Within r²SCAN, RhY₆O₁₂ (R-3, no. 148) is found to have a shortest Rh–O distance of 1.95 angstrom and a shortest Y–O distance of 2.18 angstrom.

Within r²SCAN, RbNaRuO4 (P21/m) is found to have an E_hull of 59 meV per atom, an atomization energy per atom of 4.20 eV atom⁻¹ and a calculated density of 3.55 g/cc.

CuPdCoZr₂ (P2₁/m, no. 11) was studied in r²SCAN, where its plasma frequency equals 2.89 eV, its RMS Fermi velocity equals 2.75 ×10⁵ m/s, its resistivity–mean free path product (ρλ) equals 17.5 ×10⁻¹⁶ Ω m², its minimum plasma frequency equals 2.08 eV, its maximum Drude plasma frequency equals 3.82 eV and its resistivity–mean free path product along the best axis equals 10.7 ×10⁻¹⁶ Ω m².

Within r²SCAN, ordered Ba₁.₅Sr₃.₅In₂ (C2/m, no. 12) is found to have a C46 of 1.1 GPa.

Within r²SCAN, Gd₂FrF₇ (Cmmm, no. 65) is found to have an antiferromagnetic-to-paramagnetic transition temperature of 1.0 K, a magnetic transition temperature from mean-field theory (MFT) of 1.6 K, an asymptotic Curie temperature of -0.74 K, a magnon energy bandwidth of 0.16 meV, a maximum magnon velocity v_max of 0.044 km/s and a spin-wave velocity along the slowest direction of 0.03 km/s.

the MoₓW₁₋ₓS₂ (x = 0.5)/WSeS vdW heterojunction was studied in r²SCAN+rVV10 with HSE06 band edges (remark: this method failed a lab check: barrier for holes), where its VBO (WSeS − Mo₀.₅W₀.₅S₂) equals 0.143 eV.

Within HSE, Li2BaSnTe4 (I-42m) is found to have a calculated Eg^dir of 1.22 eV, a calculated energy gap including spin-orbit interaction of 1.21 eV and a calculated Eg^dir (with SOC) of 1.21 eV.

Within r²SCAN+rVV10, a CuAu(101) coating on Ti-terminated PbTiO₃(100) (tetragonal perovskite structure) (remark: this method failed a lab check: a work of adhesion's change between two substrates) is found to have a work of interfacial separation per unit area of 1.00 J/m2, an adhesion work (no more than twice the surface energy of the metal) of 1.00 J/m2 and a wetting angle of 107 °.

Within r²SCAN with HSE06 band edges, a holmium-on-rhodium substitution (Ho_Rh) in rhodium(III) oxide(II) (in the growth that favours it most) is found to have a formation energy at the VBM for charge state +1 of 1.41 eV and a formation energy at the VBM for charge state 0 of 1.30 eV.

Within r²SCAN, InAu₃Ba₂Ge₄ (P-4m2, no. 115) is found to have a V/N of 23 Å³ per atom.

Within r²SCAN, the (11-20) surface of BaTa2O3(PO4)2 (R-3m) (ending in half a plane of O over BaTa2O5P2, from the bulk band edges) is found to have a VBM depth below vacuum of 6.8 eV.

Within HSE, the (100) surface plane of TlCs₂Cl₅ (I4mm, no. 107) (11.6 Å film) is found to have a conduction band minimum below the vacuum level of 4.3 eV.

La2Rh3CuGe4 (P-4m2) was studied in r²SCAN, where its resistivity × MFP, worst axis equals 34.2 ×10⁻¹⁶ Ω m².

Within r²SCAN+rVV10 shifted to the HSE06 gap, InPbKCl₆ (P-31c, no. 163) is found to have a refractive index perpendicular to the c axis at 589 nm of 1.84 and a refractive index along the c axis at 589 nm of 1.79.

Within PET-OMAD-S (machine-learned potential), In2Al3Sb5 (I-4m2) is found to have a heat of formation of -0.1 eV atom⁻¹.

GaMn₂Nb (Fm-3m, no. 225) (spins alternating (110) planes) was studied in AM05, where its DOS near EF (about ±0.4 eV) equals 0.902 states/eV per atom and its maximum spin magnetic moment on a single atom equals 1.241 Bohr magnetons.